Calculated properties

Na4MgWO6 (space group No. 15), element: Na; r2SCAN+rVV10; sodium binding energy (weakest-bound atom) 4.36 eV; extraction voltage of the most weakly bound Na atom 4.36 V; partial atomic volume of the most easily extracted sodium atom -4.6 Å3; ΔM_tot of the cell on removal of one Na atom 1 Bohr magnetons